Formula & Space group & Theory & Remark & Result \\
\hline
rock-salt BaSe & - & PBE+D3 & - & unit cell volume (Z = 4) 295.2 Å³ \\
GeSn3O8 & Pmmm & PBEsol & - & unit cell volume 138.2 Å³; number of formula units Z 1 \\
Mn2WSi & Cmmm & HSE06 & - & unit cell volume (8 atoms) 94.49 Å³; volume per atom 11.81 Å³ \\
AlTaSi & P3112 & rev-vdW-DF2 & - & unit cell volume 140.0 Å³; number of atoms in the cell 9 \\
HfGe4SiN8 & C2/m & rev-vdW-DF2 & - & unit cell volume (28 atoms) 297.6 Å³ \\
low-temperature orthorhombic NaCN & Pmmn & PBEsol & - & unit cell volume (6 atoms) 94.21 Å³ \\
cubic SrSnO3 & Pm-3m & revPBE & - & unit cell volume 72.19 Å³; number of formula units Z 1; volume per atom 14.44 Å³ \\
GaNiPd & P4/nmm & r2SCAN+rVV10 & - & unit cell volume 79.23 Å³; number of formula units Z 2 \\
Sn3Ge3SeS2Te3 & Cm & rVV10 & - & unit cell volume (Z = 2) 681.6 Å³ \\
YAu4Ag2 & I4/mmm & PET-OMAD-S (machine-learned potential) & - & unit cell volume 261.5 Å³; number of atoms in the cell 14 \\
TiZr2HfO8 & Pmm2 & PET-MAD-S 1.6 (machine-learned potential) & - & unit cell volume 131.1 Å³; number of formula units Z 1 \\
NaLiTiTeO6 & R3 & r2SCAN+D3(BJ)-ATM & - & unit cell volume (hexagonal axes, 30 atoms) 345.5 Å³ \\
BiCs3SbBr9 & P3m1 & PET-OMat-S (machine-learned potential) & - & unit cell volume 584.5 Å³; number of formula units Z 1 \\
monoclinic HfO2 & P21/c & PBE & - & unit cell volume 140.0 Å³; number of atoms in the cell 12 \\
GaRuMg & Pmmm & SOGGA & - & unit cell volume 53.49 Å³; number of atoms in the cell 3 \\
CaVZnF6 & P312 & PBEsol & - & unit cell volume (Z = 1) 118.1 Å³ \\
SnCu2MgSe3Te & Cm & PBEsol & - & unit cell volume 399.1 Å³; number of atoms in the cell 16; volume per atom 24.94 Å³ \\
Th2NaS3 & P63/mmc & r2SCAN & - & unit cell volume (Z = 2) 287.2 Å³ \\
Li2IrSb & F-43m & HSEsol & - & unit cell volume 232.4 Å³; number of atoms in the cell 16; volume per atom 14.52 Å³ \\
CoCaSb2 & P4/nmm & r2SCAN & doubtful & unit cell volume (8 atoms) 187.3 Å³; volume per atom 23.41 Å³ \\
GaSb & P4/nmm & LDA & - & unit cell volume 90.06 Å³; number of formula units Z 2 \\
rock-salt ThC & Fm-3m & r2SCAN+rVV10 & - & unit cell volume 153.0 Å³; number of formula units Z 4 \\
AuCa & Cmcm & r2SCAN & - & unit cell volume 201.7 Å³; number of formula units Z 4; volume per atom 25.21 Å³ \\
WSiC2 & P3m1 & r2SCAN & - & unit cell volume (Z = 1) 46.53 Å³ \\
LaCu2Al & R-3m & MS0 & - & unit cell volume (hexagonal axes) 233.7 Å³; number of atoms in the cell 12; volume per atom 19.47 Å³ \\
B2 MgPd & - & EAM (force field) & - & unit cell volume (2 atoms) 35.90 Å³ \\
BaSr5O6 & C2/m & PET-MAD-S 1.6 (machine-learned potential) & - & unit cell volume 428.8 Å³; number of formula units Z 2 \\
MoFe15O24 & P-3m1 & r2SCAN+U & - & unit cell volume (40 atoms) 436.4 Å³ \\
ordered Sr1.5Ca2.5NiS6 & R32 & PBEsol & - & unit cell volume (hexagonal axes, 66 atoms) 1396 Å³; volume per atom 21.16 Å³ \\
Nb4Fe4BeAl15 & P-4m2 & r2SCAN & - & unit cell volume 348.5 Å³; number of formula units Z 1; volume per atom 14.52 Å³ \\
NiAs-type TiAs & P63/mmc & r2SCAN+rVV10 & - & unit cell volume 69.88 Å³; number of formula units Z 2 \\
ordered Mg0.5Cd0.25Zn0.25O & Pmmm & PBEsol+D3 & - & unit cell volume 83.34 Å³; number of atoms in the cell 8 \\